Simulation summary

orthorhombic Sc2HfCo (Pnma, orthorhombic) by r²SCAN -> nearest neighbours (Hf–Co) 2.42 Å, nearest neighbours (Sc–Co) 2.57 Å
cubic LaMgCd2 (Fm-3m, cubic) by r²SCAN -> nearest neighbours (La–Cd) 3.21 Å, nearest neighbours (Mg–Cd) 3.21 Å
Sr2Ir3ZnSi4 (P-4m2) by r²SCAN -> nearest neighbours (Ir–Si) 2.43 Å, nearest neighbours (Zn–Si) 2.50 Å, nearest neighbours (Sr–Si) 3.21 Å
NiAs-type CoSe (P63/mmc) by r²SCAN -> nearest neighbours (Co–Se) 2.52 Å